Computed values

BaPdSn3 [I4mm]; r2SCAN; plasma frequency 4.43 eV; √⟨v_F²⟩ 7.87 ×10⁵ m/s; λ × ρ_0 20.9 ×10⁻¹⁶ Ω m²; ω_p,min 3.78 eV; highest plasma frequency ω_p in any direction 4.72 eV; resistivity × MFP along the best axis 19.1 ×10⁻¹⁶ Ω m²
LiCaMnH8 [I-4]; r2SCAN; number of 3d electrons per manganese atom in filled states 6.3; VBM-referenced center of mass of the occupied Mn 3d partial DOS -2.10 eV; number of 1s electrons per hydrogen atom in filled states 1.3; VBM-referenced center of mass of the occupied H 1s partial DOS -3.99 eV